[r²SCAN, for the best-conducting or the mean polarisation] Co8MnY3 [#160] (remark: above a zero of ε1 at 0.65 eV that is too damped to count): lowest plasmon resonance energy (max-conductivity or avg. polarization) = 14.17 eV
[r²SCAN, for the best-conducting or the mean polarisation] LiMgPtGe [F-43m]: lowest plasmon resonance energy (max-conductivity or avg. polarization) = 2.11 eV